Simulation summary

Compound  Space group  Functional  Remark  Net magnetic moment [μB per formula unit]
tetragonal NdSb2O4Cl  P4/mmm, tetragonal  sX-LDA  another spin order may be lower  3.00
monoclinic Ba3SrFe2O6  C2, monoclinic  HSE06  another spin order may be lower  6.0
hexagonal Zr2S3  P6_3/mmc, hexagonal  r²SCAN+rVV10  -  0.00
hexagonal ThMg35B72  P6/mmm, hexagonal  LDA  -  0.00
TaW3C  P4/mmm  r2SCAN  -  0.00
rhombohedral MgCrTi(PO4)3  R3c, rhombohedral  r²SCAN+U  -  3.00
ZnInAlTe4  P2/m  r²SCAN+rVV10  -  0.00
monoclinic Nb2Co7  C2/m, monoclinic  HSE03  another spin order may be lower  11.04